Computed values

compound, space group, case, functional, result
SnSc4AsTe2, P2/m, 119Sn Mössbauer resonance, r2SCAN meta-GGA, isomeric shift of Sn referred to CaSnO3 or SnO2 1.92 mm/s; quadrupole splitting ΔEQ of Sn 0.14 mm/s; principal component of the electric field gradient at the tin site -1.72 ×10²¹ V/m²; asymmetry parameter of the electric field gradient at Sn 0.12
Sn3InCu4Sr2, P-4m2, -, r2SCAN meta-GGA, reflectance at 450 nm 40 %; reflectance at 550 nm 55 %; reflectance at 633 nm 62 %; reflectance at 650 nm 62 %